LaPdAuSn [P-6m2] / r2SCAN / bulk modulus B: 84 GPa
Hf4NiGe [I422] / r2SCAN (remark: doubtful) / ρ(300 K): 125.7 μΩ-cm
Zr2MnFe [Fm-3m] / r2SCAN / volume: 17.9 Å3/atom
Ba3V2O3S4 [P63] / r2SCAN / m_e* (DOS): 6.1 mₑ / effective density of states in the conduction band at room temperature: 3.7e+20 per cm³ / energy separation to the next conduction band of the same spin: 0.21 eV / spin splitting between the conduction band edges: 0.52 eV / valence-band hole effective mass: 2.2 mₑ / m_h* (DOS): 6.7 mₑ